Simulation summary

ScMn2Co5B2 (space group P4/mbm); PBE; cell volume: 217.0 Å³; number of formula units Z: 2; volume per atom: 10.85 Å³